CuAu4 in I4/mmm; r²SCAN; density of states at the Fermi energy including spin-orbit interaction 0.28 per eV per atom
Al2Ag2La in I4/mmm, tetragonal, under 1.5 GPa; OFR2; calculated E_gap 0.00 eV
In2AcLaSe4 in P2/m, monoclinic; r²SCAN+rVV10; Ac 6d PDOS per atom integrated over occupied states 1.8; Ac 5f PDOS per atom integrated over occupied states 0.4; occupied Ac 5f band center relative to the valence band maximum -2.54 eV; Se 4p PDOS per atom integrated over occupied states 4.6; occupied Se 4p band center relative to the valence band maximum -2.66 eV
Fr2NiO2 in I4/mmm; r²SCAN+U+rVV10; net magnetic moment μ 0.00 μB per atom
Ca4SeS3 in P2/c, monoclinic; r²SCAN shifted to the HSE06 gap; absorption threshold for vertical transitions at α = 1 μm⁻¹ 4.07 eV; calculated optical absorption onset relative to Eg 0.82 eV; absorption threshold for vertical transitions at α = 10 μm⁻¹ 4.20 eV; direct optical absorption coefficient α at λ = 589 nm 0.00 per μm; η_max of an ideal 0.5 μm thick solar cell (direct transitions only) 0.1 %
Ca2Ba2As2O in I4/mmm, tetragonal; PBEsol; lowest zone-center optical phonon frequency (negative if imaginary) 67.36 cm^-1; average κL at 300 K 3.136 W/(m K); phonon thermal conductivity perpendicular to the c-axis at 300 K 3.871 W/(m K); directionally averaged lattice thermal conductivity at 300 K without isotope scattering 3.157 W/(m K)
RhSO4F in P-1, triclinic; r²SCAN + SOC (remark: The undoped crystal's own electrons and holes change the coefficient by 10 μV/K or more up to 10¹⁸ per cm³ at 900 K, and the second set's often at heavier doping and lower temperature too. Those values hang on the gap, and on giving electrons and holes the same relaxation time. r2SCAN usually makes a gap too narrow. HSE06 gives these bands a gap of 3.23 eV); electrical conductivity per relaxation time σ/τ of the undoped material at 900 K 0.0010 ×10¹⁸ per Ω m s
In8Au2PdNi in I4/mmm, tetragonal, with the lattice vectors of NiPdAu2Sn8; HSE06; calculated E_gap 0.00 eV
PdZn15 in P-6m2; r²SCAN; interband ε2 at 3 eV 17; interband ε2 at 5 eV 3.2
PdNi3Ti2HfAs4 in Pm, monoclinic; r²SCAN; bare plasma frequency ωpl 0.92 eV; rms band velocity at the Fermi level 1.69 ×10⁵ m/s; ρλ 105 ×10⁻¹⁶ Ω m²; ħω_p,min 0.67 eV; ħω_p (max) 1.11 eV; ρ × λ (best axis) 67.5 ×10⁻¹⁶ Ω m²
YBa2HO3 in P4/nmm, tetragonal, V_O, 2c (0.25, 0.25, 0.92); r²SCAN with HSE06 band edges (remark: further charges may be stable); unpaired electron count at charge +2 0.00; unpaired electron count at charge +1 1; unpaired electron count at charge 0 0.00
KSrVO4 in P212121; G0W0 from r²SCAN (with r²SCAN's spin-orbit coupling added); calculated direct QP gap (G₀W₀+SOC) 6.61 eV; calculated difference between the direct and fundamental band gaps (G0W0+SOC) 0.01 eV
CuP2O6 in C2/c; r²SCAN; 46 component of the elastic stiffness tensor in Voigt notation -13.7 GPa
CrB-type NiB(010)/InSe(0001) [P-6m2]; r²SCAN+rVV10 (remark: this method failed a lab check: work of separation); work of separation 0.39 J m⁻²
Rh2PtS4 in Fd-3m, cubic; r²SCAN; real part of the dielectric function at 633 nm 8.9; optical dielectric constant (imaginary part, 633 nm) 19
PtB(0001) surface in R-3m, rhombohedral, slab: large; RPBE; ΔE_OH* (RPBE) -0.02 eV